Computed values

LuScSb2 (R-3m)
functional: DFT (r2SCAN)
compression modulus: 69 GPa

La₅Te₇ (C2/m)
functional: r2SCAN+rVV10
compression modulus: 48 GPa

Ba4Cu3 (C2/m)
functional: DFT (r2SCAN)
compression modulus: 17 GPa

RhOF (Pmn2₁)
functional: DFT (r2SCAN)
compression modulus: 158 GPa